Simulation summary

We ran r²SCAN on AuLa3ORh in P21/m and found that its states at the Fermi level per eV per atom of its element (La 5d) is 0.68, its states at the Fermi level per eV per atom of its element (La 4f) is 0.060, its states at the Fermi level per eV per atom of its element (Rh 4d) is 0.10, its states at the Fermi level per eV per atom of its element (Au 5d) is 0.033 and its states at the Fermi level per eV per atom of its element (O 2p) is 0.049.
We ran r²SCAN on Fe4MnNb in F-43m and found that its states at the Fermi level per eV per atom of its element (Nb 4d) is 0.46, its states at the Fermi level per eV per atom of its element (Mn 3d) is 0.16 and its states at the Fermi level per eV per atom of its element (Fe 3d) is 0.38.
We ran r²SCAN on BaZnIn in P-6m2 and found that its states at the Fermi level per eV per atom of its element (Ba 5d) is 0.51, its states at the Fermi level per eV per atom of its element (Zn 3d) is 0.007, its states at the Fermi level per eV per atom of its element (In 5s) is 0.013 and its states at the Fermi level per eV per atom of its element (In 5p) is 0.72.
We ran r²SCAN on In2RuY3 in Cmmm and found that its states at the Fermi level per eV per atom of its element (Y 4d) is 0.38, its states at the Fermi level per eV per atom of its element (Ru 4d) is 0.54, its states at the Fermi level per eV per atom of its element (In 5s) is 0.032 and its states at the Fermi level per eV per atom of its element (In 5p) is 0.25.
When Ca2CuGa4Pt3 in P-4m2 is calculated with r²SCAN, the states at the Fermi level per eV per atom of its element (Ca 3d) is 0.40, the states at the Fermi level per eV per atom of its element (Pt 5d) is 0.30, the states at the Fermi level per eV per atom of its element (Cu 3d) is 0.12, the states at the Fermi level per eV per atom of its element (Ga 4s) is 0.068 and the states at the Fermi level per eV per atom of its element (Ga 4p) is 0.51.
We ran r²SCAN on V4MoRu3 in Pmmm and found that its states at the Fermi level per eV per atom of its element (V 3d) is 1.28, its states at the Fermi level per eV per atom of its element (Mo 4d) is 0.21 and its states at the Fermi level per eV per atom of its element (Ru 4d) is 0.49.
When CaGa2Mg4 in Cmmm is calculated with r²SCAN, the states at the Fermi level per eV per atom of its element (Ca 3d) is 0.33, the states at the Fermi level per eV per atom of its element (Ga 4s) is 0.056 and the states at the Fermi level per eV per atom of its element (Ga 4p) is 0.52.
When AgCu5Pd6 in Cmmm is calculated with r²SCAN, the states at the Fermi level per eV per atom of its element (Pd 4d) is 0.44, the states at the Fermi level per eV per atom of its element (Cu 3d) is 0.20 and the states at the Fermi level per eV per atom of its element (Ag 4d) is 0.082.
We ran r²SCAN on Ba2RuOsO6 in R-3m and found that its states at the Fermi level per eV per atom of its element (Ba 5d) is 0.050, its states at the Fermi level per eV per atom of its element (Ru 4d) is 0.94, its states at the Fermi level per eV per atom of its element (Os 5d) is 0.67 and its states at the Fermi level per eV per atom of its element (O 2p) is 0.13.
When CCuLa2Ni in P4/mmm is calculated with r²SCAN, the states at the Fermi level per eV per atom of its element (La 5d) is 1.05, the states at the Fermi level per eV per atom of its element (La 4f) is 0.11, the states at the Fermi level per eV per atom of its element (Ni 3d) is 0.72, the states at the Fermi level per eV per atom of its element (Cu 3d) is 0.11 and the states at the Fermi level per eV per atom of its element (C 2p) is 0.30.
We ran r²SCAN on MoNi12In3 in P4/mmm and found that its states at the Fermi level per eV per atom of its element (Mo 4d) is 0.65, its states at the Fermi level per eV per atom of its element (Ni 3d) is 0.50, its states at the Fermi level per eV per atom of its element (In 5s) is 0.052 and its states at the Fermi level per eV per atom of its element (In 5p) is 0.12.
When Al3C3Hf4Y2 in C2/c is calculated with r²SCAN, the states at the Fermi level per eV per atom of its element (Y 4d) is 0.45, the states at the Fermi level per eV per atom of its element (Hf 5d) is 0.49, the states at the Fermi level per eV per atom of its element (Al 3p) is 0.17 and the states at the Fermi level per eV per atom of its element (C 2p) is 0.076.
We ran r²SCAN on CeRuIn in C2/m and found that its states at the Fermi level per eV per atom of its element (Ce 5d) is 0.41, its states at the Fermi level per eV per atom of its element (Ce 4f) is 0.77, its states at the Fermi level per eV per atom of its element (Ru 4d) is 0.30, its states at the Fermi level per eV per atom of its element (In 5s) is 0.038 and its states at the Fermi level per eV per atom of its element (In 5p) is 0.35.
We ran r²SCAN on Rh2Y2Zn3 in C2/m and found that its states at the Fermi level per eV per atom of its element (Y 4d) is 0.64, its states at the Fermi level per eV per atom of its element (Rh 4d) is 0.35 and its states at the Fermi level per eV per atom of its element (Zn 3d) is 0.011.
When BiFeOTe2 in P1 is calculated with r²SCAN, the states at the Fermi level per eV per atom of its element (Bi 6s) is 0.006, the states at the Fermi level per eV per atom of its element (Bi 6p) is 0.053, the states at the Fermi level per eV per atom of its element (Fe 3d) is 0.90, the states at the Fermi level per eV per atom of its element (O 2p) is 0.033, the states at the Fermi level per eV per atom of its element (Te 5s) is 0.009 and the states at the Fermi level per eV per atom of its element (Te 5p) is 0.21.
We ran r²SCAN on BaMg11Pd in C2/m and found that its states at the Fermi level per eV per atom of its element (Ba 5d) is 1.57 and its states at the Fermi level per eV per atom of its element (Pd 4d) is 0.17.
We ran r²SCAN on Ca8GeIn2 in C2/m and found that its states at the Fermi level per eV per atom of its element (Ca 3d) is 0.34, its states at the Fermi level per eV per atom of its element (In 5s) is 0.014, its states at the Fermi level per eV per atom of its element (In 5p) is 0.16, its states at the Fermi level per eV per atom of its element (Ge 4s) is 0.018 and its states at the Fermi level per eV per atom of its element (Ge 4p) is 0.14.
We ran r²SCAN on AuGa3Sr2 in Pmm2 and found that its states at the Fermi level per eV per atom of its element (Sr 4d) is 0.23, its states at the Fermi level per eV per atom of its element (Au 5d) is 0.062, its states at the Fermi level per eV per atom of its element (Ga 4s) is 0.023 and its states at the Fermi level per eV per atom of its element (Ga 4p) is 0.33.
We ran r²SCAN on MgSr6Zn2 in Immm and found that its states at the Fermi level per eV per atom of its element (Sr 4d) is 0.85 and its states at the Fermi level per eV per atom of its element (Zn 3d) is 0.004.
We ran r²SCAN on AlSbV6 in Amm2 and found that its states at the Fermi level per eV per atom of its element (V 3d) is 0.61, its states at the Fermi level per eV per atom of its element (Al 3p) is 0.12, its states at the Fermi level per eV per atom of its element (Sb 5s) is 0.004 and its states at the Fermi level per eV per atom of its element (Sb 5p) is 0.048.
When Ag2Br6Cs3 in I4/mmm is calculated with r2SCAN+rVV10, the states at the Fermi level per eV per atom of its element (Ag 4d) is 0.24 and the states at the Fermi level per eV per atom of its element (Br 4p) is 0.16.
We ran r²SCAN on AuCu12Pd3 in P4/mmm and found that its states at the Fermi level per eV per atom of its element (Pd 4d) is 0.16, its states at the Fermi level per eV per atom of its element (Cu 3d) is 0.14 and its states at the Fermi level per eV per atom of its element (Au 5d) is 0.051.
When Fe9ScTa2 in R-3m is calculated with r²SCAN, the states at the Fermi level per eV per atom of its element (Sc 3d) is 0.23, the states at the Fermi level per eV per atom of its element (Ta 5d) is 0.70 and the states at the Fermi level per eV per atom of its element (Fe 3d) is 0.33.
We ran r2SCAN+rVV10 on Ca3Ni in Cmcm and found that its states at the Fermi level per eV per atom of its element (Ca 3d) is 0.36 and its states at the Fermi level per eV per atom of its element (Ni 3d) is 0.22.